{"formula": "strontium aluminum phosphide (SrAl7P)", "sg": "I4mm", "xc": "r2SCAN", "cell volume (Z = 2) [Å³]": 333.7}
{"formula": "fluorite-type SrF2", "xc": "r2SCAN", "unit cell volume (Z = 4) [Å³]": 193.8}
{"formula": "Sc-Ag-Sn compound Sc2AgSn", "sg": "Fm-3m", "xc": "r2SCAN-L", "cell volume (16 atoms) [Å³]": 338.4}
{"formula": "barium copper tin oxide (BaCu3Sn4O12)", "sg": "Im-3", "xc": "r2SCAN+U", "unit cell volume (40 atoms) [Å³]": 464.8}
{"formula": "francium cesium platinum hydride (Fr3CsPt2H4)", "sg": "Amm2", "xc": "HISS", "unit cell volume [Å³]": 550.0, "number of atoms in the cell": 20}
{"formula": "K2GeO3", "sg": "Cmc2_1", "xc": "r2SCAN+U", "cell volume V [Å³]": 433.7, "number of atoms in the cell": 24}
{"formula": "PbMg2SSe2", "sg": "P-3m1", "xc": "PET-OMat-S (machine-learned potential)", "unit cell volume (6 atoms) [Å³]": 136.5}
{"formula": "Pb2TiRuO6", "sg": "Pmm2", "xc": "MACE-MPA-0 (machine-learned potential)", "cell volume V [Å³]": 128.3, "number of formula units Z": 1}
{"formula": "NaCl-type LiH", "xc": "LDA", "unit-cell volume (8 atoms) [Å³]": 59.80, "volume per atom [Å³]": 7.475}
{"formula": "NiPd3Al4Pb4", "sg": "P-43m", "xc": "r2SCAN", "volume of the conventional unit cell [Å³]": 246.0, "number of atoms in the cell": 12}
{"formula": "Ga8P2As3Sb3", "sg": "P3m1", "xc": "LDA", "unit cell volume [Å³]": 382.3, "number of formula units Z": 1}
{"formula": "titanium oxide (TiO2)", "sg": "Pnma", "xc": "GFN1-xTB (tight binding)", "remark": "doubtful: it relaxed to a cell whose proportions differ from the given one's by over 8%", "conventional cell volume [Å³]": 178.1, "number of formula units Z": 4}
{"formula": "B2AsSb", "sg": "P-4m2", "xc": "PET-OMat-S (machine-learned potential)", "cell volume V (Z = 1) [Å³]": 64.61, "volume per atom [Å³]": 16.15}
{"formula": "LaAuGe", "sg": "P63mc", "xc": "PBEsol", "unit-cell volume [Å³]": 137.7, "number of formula units Z": 2, "volume per atom [Å³]": 22.95}
{"formula": "barium titanium niobium oxide (Ba2TiNbO6)", "sg": "P4/mmm", "xc": "MACE-MPA-0 (machine-learned potential)", "cell volume V (10 atoms) [Å³]": 137.9}
{"formula": "tungsten silicide (W3Si4)", "sg": "I4/mmm", "xc": "r2SCAN", "unit cell volume [Å³]": 192.4, "number of atoms in the cell": 14, "volume per atom [Å³]": 13.74}
{"formula": "AlOF", "sg": "R3m", "xc": "r2SCAN", "unit cell volume (hexagonal axes, 36 atoms) [Å³]": 367.2, "volume per atom [Å³]": 10.20}
{"formula": "SnReS3Se", "sg": "P3m1", "xc": "PBE+D3(BJ)", "volume of the conventional unit cell [Å³]": 243.4, "number of atoms in the cell": 12}
{"formula": "Ti6C", "sg": "P-3m1", "xc": "r2SCAN", "conventional cell volume [Å³]": 109.3, "number of atoms in the cell": 7}
{"formula": "Ga4Sn3Pb", "sg": "I-42m", "xc": "PBEsol", "cell volume [Å³]": 371.2, "number of atoms in the cell": 16}
{"formula": "Tm-U-Ru compound Tm5URu6", "sg": "Immm", "xc": "r2SCAN", "volume of the unit cell (24 atoms) [Å³]": 444.7, "volume per atom [Å³]": 18.53}
{"formula": "NaCuH2O2", "sg": "Pm", "xc": "PBEsol", "cell volume [Å³]": 56.52, "number of atoms in the cell": 6, "volume per atom [Å³]": 9.420}
{"formula": "ordered TiGe0.125Si0.875", "sg": "P-1", "xc": "r2SCAN", "volume of the conventional unit cell [Å³]": 476.2, "number of atoms in the cell": 32}
{"formula": "hafnium zirconium niobium oxide (HfZr2NbO8)", "sg": "Pmm2", "xc": "PBE", "unit cell volume [Å³]": 134.6, "number of atoms in the cell": 12}